formula, theory, result
"In0.125Al0.5625Ga0.3125N/GaN heterostructure, coherently strained to (0001)-oriented GaN", HSE06+SOC, conduction-band edge of GaN above that of In0.125Al0.5625Ga0.3125N -0.241 eV; calculated energy gap of In0.125Al0.5625Ga0.3125N 3.778 eV; calculated energy gap of GaN 3.223 eV
AlP/AlAs0.375P0.625 on GaAs0.5P0.5(001), HSE06+SOC, conduction-band edge of AlAs0.375P0.625 above that of AlP 0.166 eV; valence-band edge of AlP above that of AlAs0.375P0.625 -0.189 eV; calculated energy gap of AlP 2.10 eV; calculated energy gap of AlAs0.375P0.625 2.07 eV